Simulation summary

When rhombohedral Ti3Mo2 in R-3m is calculated with PBEsol+DMFT, the linear specific heat coefficient γ is 18.140 mJ/(mol K²). When Ti0.6Mo0.4 (alloy, Im-3m) is measured, the Sommerfeld coefficient is 6.1 mJ/(mol K²) (quenched, nominal composition, low-temperature specific heat).
When hexagonal Y3RhGa3Si2 in P-62m is calculated with PBEsol+DMFT, the linear specific heat coefficient γ is 5.238 mJ/(mol K²).
When hexagonal RhCo7 in P-6m2 ((11-20)-plane biaxial strain: -1.2%) is calculated with PBEsol+DMFT, the linear specific heat coefficient γ is 105.92 mJ/(mol K²).
When rhombohedral Fe7Cr6 in R-3m is calculated with PBEsol+DMFT, the linear specific heat coefficient γ is 76.78 mJ/(mol K²).
When orthorhombic Sc2Co3Cu4 in Fmmm is calculated with PBEsol+DMFT, the linear specific heat coefficient γ is 58.590 mJ/(mol K²).
When orthorhombic Pt3Ni4 in Immm is calculated with PBEsol+DMFT, the linear specific heat coefficient γ is 62.279 mJ/(mol K²).
We ran PBEsol+DMFT on Ti3GaC in Pm-3m and found that its linear specific heat coefficient γ is 8.470 mJ/(mol K²).
We ran PBEsol+DMFT on hexagonal BaRh3B2 in P6/mmm and found that its linear specific heat coefficient γ is 4.122 mJ/(mol K²).
When TiIr in Cmmm (-0.75% biaxial strain in the (001) plane) is calculated with PBEsol+DMFT, the linear specific heat coefficient γ is 3.832 mJ/(mol K²).
When rhombohedral Sc4Pd2AgIn in R-3m is calculated with PBEsol+DMFT, the linear specific heat coefficient γ is 12.424 mJ/(mol K²).
We ran PBEsol+DMFT on tetragonal NbW5Mo2 in I4/mmm and found that its linear specific heat coefficient γ is 8.896 mJ/(mol K²).
When B19′ NiTi is calculated with PBEsol+DMFT, the linear specific heat coefficient γ is 2.870 mJ/(mol K²).
We ran PBEsol+DMFT on tetragonal YCrRh6 in P4/mmm and found that its linear specific heat coefficient γ is 21.952 mJ/(mol K²).
When a (111) film of Pt (about 9 Å thick, with Ni for the outermost Pt) is calculated with PBEsol+DMFT, the linear specific heat coefficient γ is 11.07 mJ/(mol K²).
We ran PBEsol+DMFT on the (100) surface of CuClI in P-1 (12.1 Å film) and found that its linear specific heat coefficient γ is 4.560 mJ/(mol K²).
We ran PBEsol+DMFT on VAsTe in Immm and found that its linear specific heat coefficient γ is 20.538 mJ/(mol K²).
We ran PBEsol+DMFT on cubic HfFeCoGa in F-43m and found that its linear specific heat coefficient γ is 1.496 mJ/(mol K²).
We ran PBEsol+DMFT on NiAs-type titanium monosulphide (TiS) (shear strain of +3% between the [11-20] and [1-100] directions) and found that its linear specific heat coefficient γ is 3.832 mJ/(mol K²).
When the (101) surface of Y2RuF2 in I4/mmm (13.5 Å film) is calculated with PBEsol+DMFT, the linear specific heat coefficient γ is 5.260 mJ/(mol K²).
We ran PBEsol+DMFT on monoclinic Co2Al2Si in C2/m and found that its linear specific heat coefficient γ is 8.960 mJ/(mol K²).
When orthorhombic SrZnNiSi2N in F222 is calculated with PBEsol+DMFT, the linear specific heat coefficient γ is 5.124 mJ/(mol K²).
We ran PBEsol+DMFT on orthorhombic La2ZrNbGe2 in Immm and found that its linear specific heat coefficient γ is 15.192 mJ/(mol K²).
We ran PBEsol+DMFT on the rhombohedral LaPdCuGa (11-20) surface in R3m (4.3 Å slab) and found that its linear specific heat coefficient γ is 10.520 mJ/(mol K²).
When tetragonal Ti6Mn4FeRu in I4/mmm is calculated with PBEsol+DMFT, the linear specific heat coefficient γ is 31.60 mJ/(mol K²).
We ran PBEsol+DMFT on tetragonal CdFe2SiP in I4mm and found that its linear specific heat coefficient γ is 18.670 mJ/(mol K²).
We ran PBEsol+DMFT on Ir7Co in I4/mmm and found that its linear specific heat coefficient γ is 30.480 mJ/(mol K²).
We ran PBEsol+DMFT on orthorhombic TaMoAu2 in Pmmm and found that its linear specific heat coefficient γ is 9.220 mJ/(mol K²).
When orthorhombic AgRh3Ni5 in Fmm2 is calculated with PBEsol+DMFT, the linear specific heat coefficient γ is 87.417 mJ/(mol K²).
When tetragonal TiIrRhGa in I-4m2 is calculated with PBEsol+DMFT, the linear specific heat coefficient γ is 2.644 mJ/(mol K²).
We ran PBEsol+DMFT on tetragonal La2Cr4SiGe3C2 in I4mm and found that its linear specific heat coefficient γ is 76.72 mJ/(mol K²).
We ran PBEsol+DMFT on tetragonal HfV3P2 in I4mm and found that its linear specific heat coefficient γ is 15.756 mJ/(mol K²).
We ran PBEsol+DMFT on orthorhombic Ta3Mn in Cmmm and found that its linear specific heat coefficient γ is 9.604 mJ/(mol K²).